At the GFN1-xTB (tight binding) level, V3C (vanadium carbide) [Cmcm] (remark: doubtful: it relaxed to a cell whose proportions differ from the given one's by over 8%) shows a volume of the unit cell of 183.3 Å³ and a number of atoms in the cell of 16. At the DFT-LDA level, AlYO3 (aluminum yttrium oxide) [P3m1] shows a cell volume (5 atoms) of 57.02 Å³. According to r2SCAN meta-GGA, Hf2TaC3 (hafnium tantalum carbide) [Pnma] has a cell volume of 286.8 Å³, a number of atoms in the cell of 24 and a volume per atom of 11.95 Å³. According to GGA-PBEsol, BaSr2In4O9 (barium strontium indium oxide) [R32] has a volume of the unit cell (hexagonal axes, Z = 3) of 711.0 Å³. At the r2SCAN+rVV10 level, Na4Sc3VTe8 (sodium scandium vanadium telluride) [R-3m] shows a unit cell volume (hexagonal axes) of 1337 Å³ and a number of formula units Z of 3. At the PET-MAD-S 1.6 (machine-learned potential) level, Sc2InGa2N5 (scandium indium gallium nitride) [C2/m] shows a cell volume of 216.0 Å³, a number of atoms in the cell of 20 and a volume per atom of 10.80 Å³. According to r2SCAN meta-GGA, Mg2Ti3O8 (magnesium titanium oxide) [P63mc] has a volume of the unit cell of 282.4 Å³ and a number of formula units Z of 2. At the WC level, γ-MoC [P-6m2] shows a cell volume V of 20.43 Å³ and a number of formula units Z of 1. At the GGA-PBE level, Ta10NiGa7 [P-31m] shows a unit cell volume of 296.1 Å³, a number of atoms in the cell of 18 and a volume per atom of 16.45 Å³. At the DFT-LDA level, Ba4MgTe5 (barium magnesium telluride) [R-3m] shows a volume of the unit cell (hexagonal axes, 30 atoms) of 1118 Å³ and a volume per atom of 37.26 Å³. According to PET-OMAD-S (machine-learned potential), ScHf2N3 (scandium hafnium nitride) [P-3m1] has a unit cell volume (Z = 1) of 67.69 Å³ and a volume per atom of 11.28 Å³. According to r2SCAN meta-GGA, Li6O2(O2) [C2/m] has a unit-cell volume of 1326 Å³, a number of atoms in the cell of 160 and a volume per atom of 8.290 Å³. At the PET-OMat-S (machine-learned potential) level, ZrVSe4 (zirconium vanadium selenide) [P4/mmm] shows a volume of the unit cell (6 atoms) of 132.6 Å³. According to HSE03, In3P2 (indium phosphide) [P-3m1] has a volume of the unit cell of 123.2 Å³ and a number of formula units Z of 1. According to PET-OMat-S (machine-learned potential), ZrGe3O8 [C222] has a conventional cell volume of 283.0 Å³ and a number of formula units Z of 2. At the HSE06 hybrid DFT level, CuHg2GaSe4 [I-42m] shows a unit cell volume of 410.1 Å³, a number of formula units Z of 2 and a volume per atom of 25.63 Å³. At the GGA-PBEsol level, ordered Mg0.5Cd0.5F2 [Cmmm] shows a unit cell volume (12 atoms) of 157.0 Å³ and a volume per atom of 13.08 Å³. According to r2SCANh, Ag2HgGeTe4 [I-4] has a volume of the conventional unit cell of 514.6 Å³ and a number of atoms in the cell of 16. According to rMS-RPBEl, Cs2SeF2Br3Cl [Fmm2] has a unit cell volume (36 atoms) of 1413 Å³. According to GGA-PBE, W2Mo intermetallic [Fmmm] has a unit cell volume of 192.6 Å³ and a number of formula units Z of 4. At the GGA-PBEsol level, CaAg2SnGe (calcium silver tin germanide) [Cmcm] shows a cell volume V (Z = 4) of 438.3 Å³. At the HISS level, Cu2Ga2Se3S [C2] shows a conventional cell volume of 335.9 Å³ and a number of formula units Z of 2. At the revPBE level, W2MoSi6 (tungsten molybdenum silicide) [C222] shows a cell volume V (18 atoms) of 247.5 Å³. At the GGA-PBEsol level, Ga2NP [R3m] shows a unit cell volume (hexagonal axes, 12 atoms) of 186.6 Å³. At the PET-OMat-S (machine-learned potential) level, Ni3In [Pm-3m] shows a unit-cell volume of 51.99 Å³, a number of atoms in the cell of 4 and a volume per atom of 13.00 Å³. At the r2SCAN meta-GGA level, Au2Ti4N3 (gold titanium nitride) [R-3m] shows a cell volume (hexagonal axes, 27 atoms) of 327.0 Å³ and a volume per atom of 12.11 Å³. At the HSE06 hybrid DFT level, Hf2ZrCuN (hafnium zirconium copper nitride) [P4/mmm] shows a cell volume V (Z = 1) of 83.75 Å³. At the DFT-LDA level, KO3Br [R3m] shows a unit cell volume (hexagonal axes) of 227.5 Å³, a number of formula units Z of 3 and a volume per atom of 15.17 Å³. At the r2SCAN+rVV10 level, PH4At [P4/nmm] shows a unit cell volume of 190.9 Å³ and a number of atoms in the cell of 12. At the BEEF-vdW level, Sc4IrPt2Zn intermetallic [R-3m] shows a unit cell volume (hexagonal axes) of 432.4 Å³ and a number of atoms in the cell of 24. At the r2SCAN meta-GGA level, InBP2 [R3m] shows a cell volume (hexagonal axes, Z = 3) of 219.2 Å³ and a volume per atom of 18.26 Å³. According to GGA-PBEsol, LiScTe2 (lithium scandium telluride) [R3m] has a cell volume (hexagonal axes, 12 atoms) of 391.1 Å³.